DFT results

With DFT-r2SCAN, we obtain for TiCu4In [F-43m] a magnetic moment of 0.00 μB/atom.
With DFT-r2SCAN, we obtain for CePu2PN5 [I4/mcm] a magnetic moment of 1.11 μB/atom.
Calculations on K2Cu(SeO4)2·6H2O Tutton's salt with DFT-r2SCAN yield a magnetic moment of 0.03 μB/atom.
Calculations on MnFe8 [I4/mmm] with DFT-r2SCAN yield a magnetic moment of 1.88 μB/atom.